compound & space group & theory & layer work function [eV] & layer thickness between outermost nuclei [Å] & layer spacing in the crystal [Å] & shortest contact between layers [Å] \\
\hline
PdInTe$_{4}$ & C2/m & r2SCAN+rVV10 & 5.09 & 3.51 & 5.40 & 3.30 \\